Calculated properties

r2SCANh gives KLa2NiO5 (P21/c) a magnetic moment of 0.1 μ_B/atom. r2SCAN meta-GGA predicts that BaNi2As4 (barium nickel arsenide) (Immm, #71) has a magnetic moment of 0.0 μ_B/atom. r2SCAN meta-GGA gives intermetallic Mn4Zn3Ga (P4/mmm, #123) a magnetic moment of 0.0 μ_B/atom. r2SCAN meta-GGA predicts that intermetallic LaCoAl4 (Pmma, #51) has a magnetic moment of 0.0 μ_B/atom. Experiment gives MnNiO3 (R-3) a saturation moment per atom of 0.088 μB (298 K, room temperature, not ground state). r2SCAN meta-GGA gives ilmenite-type MnNiO3 a magnetic moment of 0.2 μ_B/atom. r2SCAN+rVV10 predicts that BaU2O7 (barium diuranate) (I41/amd, #141) has a magnetic moment of 0.0 μ_B/atom. r2SCAN meta-GGA predicts that intermetallic WMoPt2 (P4/mmm, #123) has a magnetic moment of 0.0 μ_B/atom. r2SCAN meta-GGA predicts that F9Ge3Rb2Tl (P3c1, #158) has a magnetic moment of 0.0 μ_B/atom.